Computed values

formula; symmetry; system; method; result
GeHgS; Pmmn, no. 59; -; HSE06 with spin–orbit coupling; "intrinsic electron or hole concentration at 300 K 1.6e+20 cm⁻³; intrinsic electron or hole concentration at 600 K 1.7e+20 cm⁻³; intrinsic electron or hole concentration at 900 K 2e+20 cm⁻³"
CGaLa; C2/m, no. 12; -; r2SCAN; "CIELAB lightness L* 77; color coordinate a* -3; b* (CIELAB color) 5; C* (CIELAB color) 6"
CuRu3Y4; P4/mmm, no. 123; Ru-99 Mossbauer data; r2SCAN; mean IS (vs. metallic Ru) -0.10 mm/s
CuIn; Cmcm, no. 63; -; r2SCAN; "width of the photon-energy range with hyperbolic dispersion 0.00 eV; interband ε_2 averaged over 800–2500 nm 41"
Ti3AlN; Pm-3m; (310) surface; PBEsol; γ_surf 2.4 J m⁻²
Zr2PtZn; P4/mmm; -; r2SCAN; "real part of the dielectric function at 633 nm -5.0; imaginary permittivity ε″ at 633 nm 21"
MgSc2S3; Immm; -; r²SCAN+rVV10, from the optical spectrum; Drude plasma energy ħω_p 4.44 eV
B2RhRuSr; I-4m2, no. 119; -; r2SCAN; "volume-normalized absorption cross section of a small nanosphere in water (400–700 nm) 13 μm²/μm³; volume-normalized absorption cross section of a small nanosphere in water (700–1350 nm) 7.4 μm²/μm³"
PdPt2TeS4Se; P1; -; r²SCAN+D3(BJ); min. optical phonon freq. at Γ (imag. as negative) 106.0 cm^-1
P41212 silica(100)/Fm-3m calcium oxide (100) interface, coincidence cell 2; -; -; r²SCAN+rVV10; closest atomic contact across the interface 1.64 Å
FeO5ScSr2; Cmc21, no. 36; -; r²SCAN+U and HSE06; "maximum thickness-shear electromechanical coupling coefficient k² 3.6 %; maximum effective transverse piezoelectric stress constant of a clamped thin film 0.88 C/m2; max. energy harvesting FoM 5.6 GPa"
N7OTi8; Fm-3m, no. 225; -; r2SCAN; "mean Bader effective charge Q_B of Ti 1.80 e; mean Bader effective charge Q_B of O -1.45 e; mean Bader effective charge Q_B of N -1.85 e"